Br6Tl2U in #2 by r²SCAN+rVV10 → magnetisation μ0M 0.076 T
Co4MgO36P12 in #1 by r²SCAN+U → magnetisation μ0M 0.27 T, spin polarisation P(EF) -100 %
MnNi14Ir in Amm2 by DFT (r2SCAN) → magnetisation μ0M 0.93 T, spin polarisation P(EF) -65 %
paramontroseite vanadium(IV) oxide by DFT (r2SCAN) → magnetisation μ0M 0.37 T, spin polarisation P(EF) 100 %
KLaVS4 in P-1 by r²SCAN+rVV10 → magnetisation μ0M 0.064 T
AuNY3 in #63 by DFT (r2SCAN) → magnetisation μ0M 0.13 T, spin polarisation P(EF) 22 %
CrFeRbTe3 in #11 by r²SCAN+rVV10 → magnetisation μ0M 0.056 T, spin polarisation P(EF) -19 %
Al2Ca8Ga in #12 by DFT (r2SCAN) → magnetisation μ0M 0.027 T, spin polarisation P(EF) 56 %
Sc5Co2Cu in I4/mcm by DFT (r2SCAN) → magnetisation μ0M 0.034 T, spin polarisation P(EF) -5 %
CrPdZr2 in #123 by DFT (r2SCAN) → magnetisation μ0M 0.20 T, spin polarisation P(EF) -13 %
C12H24B2F8GdNa5O21 in #155 by r²SCAN+rVV10 → magnetisation μ0M 0.12 T
C4SSr5 in #8 by r²SCAN+rVV10 → magnetisation μ0M 0.035 T, spin polarisation P(EF) -23 %
Co4ScSn6 in #121 by DFT (r2SCAN) → magnetisation μ0M 0.082 T, spin polarisation P(EF) 6 %
CeK3S6Y2 in #12 by r²SCAN+rVV10 → magnetisation μ0M 0.037 T
CaGdNi2P2 in #194 by DFT (r2SCAN) → magnetisation μ0M 0.78 T, spin polarisation P(EF) 28 %
CoCrTi2 in #123 by DFT (r2SCAN) → magnetisation μ0M 0.17 T, spin polarisation P(EF) -69 %
Co6PtRh in #123 by DFT (r2SCAN) → magnetisation μ0M 1.60 T, spin polarisation P(EF) -59 %
Rb2LiCaF6 in P4/mmm by DFT (r2SCAN) → magnetisation μ0M 0.074 T, spin polarisation P(EF) -100 %
CrCu2O24P6Ti3 in #1 by r²SCAN+U → magnetisation μ0M 0.053 T, spin polarisation P(EF) 100 %
Mg2Co5Ge4 in Fmmm by DFT (r2SCAN) → magnetisation μ0M 0.070 T, spin polarisation P(EF) -47 %
Br6NiV in #162 by r²SCAN+U+rVV10 → magnetisation μ0M 0.16 T
Sr3Zn in Pnma by DFT (r2SCAN) → magnetisation μ0M 0.012 T, spin polarisation P(EF) -15 %
C14H16CuN6S2 in Cmc21 by r²SCAN+rVV10 → magnetisation μ0M 0.028 T
Ga4HfRu5 in #123 by DFT (r2SCAN) → magnetisation μ0M 0.065 T, spin polarisation P(EF) -22 %